## Nb3Y11O24 (12-1) surface (space group P1), O termination above O, O and 5 O, from the bulk band edges
r2SCAN results
surface EA: 2.6 eV

## WY6O12 (11-20) surface (space group R-3), Y termination above O, from the bulk band edges
HSE06 results
surface EA: 0.4 eV

## HfMgY2O6 (111) surface (space group P21/c), O termination above 2 O, O and O, from the bulk band edges
r2SCAN results
surface EA: 1.7 eV

## Pb2K6O5 (101) surface (space group P-1), O termination above 2 K, from the bulk band edges
HSE06 results
surface EA: -0.1 eV

## C6H18MnN4Se3Sn (space group P-1), (001) surface, ending in H over 2 H, from the bulk band edges
r2SCAN+rVV10 results
surface EA: 2.2 eV

## W3Ba2O10 (001) surface (space group C2/m), Ba termination above Ba and O, from the bulk band edges
r2SCAN+U results
surface EA: 1.2 eV

## Sc2W3O12 (scandium tungstate) (space group Pbcn), (100) slab, O termination above O and WO, from the bulk band edges
r2SCAN results
surface EA: 4.1 eV

## C14H18O12S2Zn (space group P-1), (021) surface, ending in O over 3 H, from the bulk band edges
r2SCAN+rVV10 results
surface EA: 3.6 eV

## SnPb4Se4Te (010) surface (space group Cm), 8.7 Å thick layer
HSE12s results
surface EA: 3.5 eV

## Ru2TiSi (space group Fm-3m), (111) surface, ending in Ti over Ru, from the bulk band edges
HSE06 results
surface EA: 2.1 eV

## Ba2SeS (10-17) surface (space group R-3m), half a plane of S termination above Ba, from the bulk band edges
HSE06 results
surface EA: 2.2 eV

## Ti2SnPtSe8 (space group C2/m), sheet, 2 layers
r2SCAN+D3(BJ) results
surface EA: 5.5 eV

## SnSe (tin(II) selenide), 2D form, in-plane ε_xx = ε_yy = +1.5%
PBEsol results
EA: 3.6 eV

## MoNa4O2N2 (2-21) surface (space group P-1), Na (out of Na4MoO2) termination above N, Na3MoO2 (out of Na4MoO2) and N, from the bulk band edges
r2SCAN results
surface EA: 1.3 eV

## Cs2Li3I5 (space group C2/m), (001) surface, ending in half a plane of I over I and Li, from the bulk band edges
r2SCAN+rVV10 results
surface EA: 2.5 eV

## WSTe (space group Imm2), 2D form, 2-layer-thick film
optB88-vdW results
surface EA: 3.8 eV

## BaTa2O6 (space group Pmma), (001) surface, ending in 2 O over Ta2O2, from the bulk band edges
HSE06 results
surface EA: 3.4 eV

## anglesite (lead sulphate), (101) slab, Pb termination above 2 O, from the bulk band edges
HSE06 results
surface EA: 1.7 eV

## Zn2MgTe3 (010) surface (space group Cc), MgZnTe2 termination above MgZnTe2, from the bulk band edges
HSE06 results
surface EA: 3.2 eV

## Zn2TeS (010) surface (space group Cm), Zn2TeS termination above Zn2TeS, from the bulk band edges
r2SCAN results
surface EA: 3.8 eV

## WTe2 (tungsten telluride), 2D form
revTPSS results
EA: 3.8 eV

## SnS (space group P212121), (001) surface, 19.4 Å film
WC results
surface EA: 3.8 eV
lab value: SnS (Pnma): surface electron affinity 3.65 eV (single crystal, 300 K, XPS and IPES)

## C12H14N2NiO4 (10-1) surface (space group C2/c), half a plane of H termination above 0.5 H (out of C2H), half a plane of H, half a plane of N, half a plane of C, half a plane of CH, half a plane of H, half a plane of H, H, H, half a plane of CH, half a plane of C, half a plane of N, half a plane of H, C2H0.5 (out of C2H), O, half a plane of H and O, from the bulk band edges
HSE06 results
surface EA: 2.6 eV

## WNiLaNaO6 (100) surface (space group P21/m), 2 O termination above O and Na, from the bulk band edges
HSE06 results
surface EA: 2.6 eV